First-principles data

r²SCAN+U predicts that Ti2WO6 in C2/m has a volume of 11 Å³/atom.